Computed values

orthorhombic MoZrCaO$_{6}$ (No. 18) was studied in DFT (PBE), where its cell volume V equals 241.4 Å³ and its number of formula units Z equals 2.
hexagonal NiPtCo$_{6}$ (No. 187) was studied in PET-OMat-S (machine-learned potential), where its cell volume V (8 atoms) equals 92.07 Å³.
orthorhombic ZnHgS$_{2}$ (No. 26) was studied in SevenNet-l3i5 (machine-learned potential), where its cell volume V equals 187.1 Å³ and its number of formula units Z equals 2.
tetragonal MgSr$_{4}$O$_{5}$ (No. 139) was studied in MACE-MPA-0 (machine-learned potential), where its cell volume V equals 327.0 Å³ and its number of formula units Z equals 2.
Within DFT (r2SCAN), tetragonal Ga$_{4}$Co$_{9}$Nd (No. 140) is found to have a cell volume V (Z = 4) of 748.2 Å³.
orthorhombic In$_{2}$MgGeN$_{4}$ (No. 25) was studied in PET-OMAD-S (machine-learned potential), where its cell volume V (Z = 1) equals 106.3 Å³.
tetragonal GaInN$_{2}$ (No. 115) was studied in DFT (PBE), where its cell volume V (4 atoms) equals 55.85 Å³.
Within vdW-DF-C09, orthorhombic Zn$_{2}$Mg$_{3}$Se$_{2}$Te$_{3}$ (No. 44) is found to have a cell volume V of 571.9 Å³ and a number of formula units Z of 2.
cubic VAg$_{3}$Te$_{4}$ (No. 215) was studied in PET-OMAD-S (machine-learned potential), where its cell volume V equals 255.5 Å³, its number of atoms in the cell equals 8 and its volume per atom equals 31.94 Å³.
NaCl-type zinc(II) sulfide was studied in MACE-MPA-0 (machine-learned potential), where its cell volume V equals 132.1 Å³ and its number of atoms in the cell equals 8.
CsCl-type lithium auride was studied in RPBE, where its cell volume V equals 31.99 Å³, its number of atoms in the cell equals 2 and its volume per atom equals 15.99 Å³.
monoclinic Al$_{3}$GaAs$_{3}$Sb (No. 8) was studied in DFT (r2SCAN), where its cell volume V equals 389.3 Å³, its number of formula units Z equals 2 and its volume per atom equals 24.33 Å³.